{"compound": "Yb2CoFeO6", "space_group": "C2/m", "method": "r²SCAN+U", "hull distance [meV/atom]": 83, "ρ [g/cm³]": 8.71, "formation energy per atom including spin-orbit coupling [eV per atom]": -2.449}
{"compound": "TiGaAl2", "space_group": "I4/mmm", "method": "r²SCAN", "principal EFG component V_zz at the Ti site [×10²¹ V/m²]": -2.87, "EFG asymmetry parameter η at the Ti site": 0.00, "Ti NQCC (absolute value) [MHz]": 17.2, "highest pure quadrupole resonance frequency of titanium [MHz]": 3.68, "principal EFG component V_zz at the Ga site [×10²¹ V/m²]": 9.98, "EFG asymmetry parameter η at the Ga site": 0.00}
{"compound": "Y4Al2S", "space_group": "C2/m", "method": "r²SCAN", "product of resistivity and electron mean free path along the least favourable axis [×10⁻¹⁶ Ω m²]": 97.2}
{"compound": "NH4B6PO10(OH)4·H2O", "space_group": "P-1", "method": "r²SCAN+rVV10", "hull distance [meV/atom]": 1, "E_coh per atom [eV per atom]": 5.26, "ρ [g/cm³]": 1.99}
{"compound": "YPtSb", "space_group": "F-43m", "method": "r²SCAN", "bulk modulus K [GPa]": 108}
{"compound": "interface between ErSi and AlSb(001)", "method": "r²SCAN", "interfacial energy [J m-2]": 0.42}
{"compound": "La6SnP4", "space_group": "Cmcm", "method": "r²SCAN+rVV10", "elastic tensor component C44 [GPa]": 29.8, "elastic tensor component C55 [GPa]": 34.2, "elastic tensor component C66 [GPa]": 52.5}
{"compound": "KVCl4", "space_group": "I4_1/amd", "method": "r²SCAN+U+rVV10", "V local moment [μB]": 1.66}
{"compound": "Cs3Pb2I7", "space_group": "I4/mmm", "method": "r²SCAN+rVV10", "principal EFG component V_zz at the Pb site [×10²¹ V/m²]": -5.41, "EFG asymmetry parameter η at the Pb site": 0.00}
{"compound": "Ra3Te2Se", "space_group": "P-3m1", "method": "r²SCAN+rVV10", "energy spacing of the two uppermost valence bands [eV]": 0.00}
{"compound": "Sc6SbO12", "space_group": "R-3", "method": "r²SCAN", "average Bader volume per Sc atom [Å^3]": 8.4, "average Bader volume per Sb atom [Å^3]": 8.8, "average Bader volume per O atom [Å^3]": 13.1}
{"compound": "Zr3NbCo8", "space_group": "R3m", "system": "Ta on the Zr site (next to 12 Co, 1 Nb and 3 Zr), doped with 11.1% tantalum", "method": "PBEsol", "density of states within about 0.4 eV of the Fermi energy [states/eV per atom]": 1.312}